Calculations on KHSe (space group I4mm) with rev-vdW-DF2 yield a volume of the conventional unit cell of 164.9 Å³ and a number of atoms in the cell of 6.
Calculations on nickel gallium chromium sulfide (NiGaCr4S8) (space group F-43m) with r2SCAN yield a volume of the conventional unit cell of 967.7 Å³, a number of atoms in the cell of 56 and a volume per atom of 17.28 Å³.
Calculations on BeNaAgSiSe4 (space group I-4) with r2SCAN yield a volume of the conventional unit cell of 367.1 Å³ and a number of atoms in the cell of 16.
Calculations on MoSeTe (space group P-3m1) with PBE+D3(BJ) yield a volume of the conventional unit cell (Z = 2) of 131.4 Å³.
Calculations on niobium tungsten hafnium oxide (Nb2WHfO8) (space group Cmmm) with WC yield a volume of the conventional unit cell of 283.0 Å³ and a number of formula units Z of 2.
Calculations on AlGa3PAs3 (space group Pmm2) with PBEsol yield a volume of the conventional unit cell of 176.4 Å³, a number of formula units Z of 1 and a volume per atom of 22.05 Å³.
Calculations on Zn4Cd8Se3S5Te4 (space group P1) with r2SCAN yield a volume of the conventional unit cell of 651.7 Å³ and a number of atoms in the cell of 24.
Calculations on manganese oxide (Mn5O8) (space group C2/m) with HSE06 yield a volume of the conventional unit cell of 270.9 Å³ and a number of formula units Z of 2.
Calculations on tungsten niobium silicide (WNbSi) (space group Pmmn) with SCAN yield a volume of the conventional unit cell of 93.33 Å³, a number of atoms in the cell of 6 and a volume per atom of 15.55 Å³.
With rev-vdW-DF2, we obtain for VCu2Te2S2 (space group Cmm2) a volume of the conventional unit cell of 342.2 Å³ and a number of atoms in the cell of 14.
With PBEsol, we obtain for silver indium telluride (space group P-4m2) a volume of the conventional unit cell (Z = 1) of 132.5 Å³.
With r2SCAN+U+rVV10, we obtain for Mn2Ca2AsCl5 (space group R-3m) a volume of the conventional unit cell (hexagonal axes, Z = 6) of 1489 Å³.
Calculations on Li2BrCl (space group R-3m) with r2SCAN yield a volume of the conventional unit cell (hexagonal axes, 12 atoms) of 220.9 Å³.
With PBEsol, we obtain for BaLa2Ir intermetallic (space group R-3m) a volume of the conventional unit cell (hexagonal axes, 12 atoms) of 461.4 Å³.
Calculations on ZnLiPTe2Se2 (space group C2) with PET-OMAD-S (machine-learned potential) yield a volume of the conventional unit cell of 380.1 Å³ and a number of atoms in the cell of 14.
With PET-OMat-S (machine-learned potential), we obtain for TaTiSiGe (space group Pmm2) a volume of the conventional unit cell of 64.39 Å³ and a number of formula units Z of 1.
Calculations on silicon dioxide (space group P2_1/c) with Tersoff (force field) yield a volume of the conventional unit cell of 360.8 Å³ and a number of formula units Z of 8.
Calculations on FeTaNbO6 (space group Cm) with MACE-MPA-0 (machine-learned potential) yield a volume of the conventional unit cell of 234.1 Å³ and a number of formula units Z of 2.
With HSE12s+SOC, we obtain for Mo2Ag2Cu intermetallic (space group I4mm) a volume of the conventional unit cell (Z = 2) of 152.7 Å³.
With SevenNet-l3i5 (machine-learned potential), we obtain for Si4Ge3Sn (space group Pmm2) a volume of the conventional unit cell (8 atoms) of 185.5 Å³ and a volume per atom of 23.19 Å³.
Calculations on Zn2SeTe (space group R3m) with AM05 yield a volume of the conventional unit cell (hexagonal axes, 12 atoms) of 312.7 Å³.
Calculations on TaPd2 intermetallic (space group Immm) with HSE06 yield a volume of the conventional unit cell (6 atoms) of 93.08 Å³.
Calculations on tetragonal rutile stannic oxide with PBEsol+D3 yield a volume of the conventional unit cell (Z = 2) of 74.69 Å³.
Calculations on diamond cubic Si (space group Fd-3m) with PET-OMat-S (machine-learned potential) yield a volume of the conventional unit cell of 163.3 Å³ and a number of atoms in the cell of 8.